MnAl4 (Im-3m) (on the lattice of MnGa4) was studied in PBEsol+DMFT, where its coefficient of the T-linear term in the electronic heat capacity equals 12.805 mJ/(mol K²).

NbYN₂ (P3m1) (ordered P3m1 structure with 25% unlike-atom pairs) was studied in PBEsol+DMFT, where its coefficient of the T-linear term in the electronic heat capacity equals 1.604 mJ/(mol K²).

Mo₂TaHfZr₄C₈ (C2/m) was studied in PBEsol+DMFT, where its coefficient of the T-linear term in the electronic heat capacity equals 13.28 mJ/(mol K²).

AlMoGe (Fmm2) was studied in PBEsol+DMFT, where its coefficient of the T-linear term in the electronic heat capacity equals 5.604 mJ/(mol K²).

Within PBEsol+DMFT, Al₆NiCo(112̄0) surface (R3m) (4.1 Å thick layer) is found to have a coefficient of the T-linear term in the electronic heat capacity of 71.832 mJ/(mol K²).

Within PBEsol+DMFT, RhTlSe₂ (R3̄m) is found to have a coefficient of the T-linear term in the electronic heat capacity of 3.008 mJ/(mol K²).

Within PBEsol+DMFT, Ni8Sn (I4/mmm) (+3% biaxial strain in the (001) plane, other dimensions held) is found to have a coefficient of the T-linear term in the electronic heat capacity of 97.74 mJ/(mol K²).

Pd₃V (Pm3̄m) (+1% isotropic strain within the (001) plane) was studied in PBEsol+DMFT, where its coefficient of the T-linear term in the electronic heat capacity equals 73.40 mJ/(mol K²).

GaCu₂Fe (P4/mmm) was studied in PBEsol+DMFT, where its coefficient of the T-linear term in the electronic heat capacity equals 63.80 mJ/(mol K²).

Sn₂InNi₃ (P6/mmm) was studied in PBEsol+DMFT, where its coefficient of the T-linear term in the electronic heat capacity equals 5.256 mJ/(mol K²).

beta-Pt₃Nb (-1.2% isotropic strain within the (010) plane) was studied in PBEsol+DMFT, where its coefficient of the T-linear term in the electronic heat capacity equals 4.216 mJ/(mol K²).

Within PBEsol+DMFT, Pt₆MoNb (P4/mmm) (-1.5% isotropic strain within the (001) plane) is found to have a coefficient of the T-linear term in the electronic heat capacity of 41.496 mJ/(mol K²).

Within PBEsol+DMFT, CuRhTi₆ (I4/mmm) is found to have a coefficient of the T-linear term in the electronic heat capacity of 25.960 mJ/(mol K²).

NiPtPdTe₆ (P312) was studied in PBEsol+DMFT, where its coefficient of the T-linear term in the electronic heat capacity equals 11.664 mJ/(mol K²).

PdAgO2 (Pmna) was studied in PBEsol+DMFT, where its coefficient of the T-linear term in the electronic heat capacity equals 5.092 mJ/(mol K²).

Within PBEsol+DMFT, MoSiGe (Cmmm) is found to have a coefficient of the T-linear term in the electronic heat capacity of 0.615 mJ/(mol K²).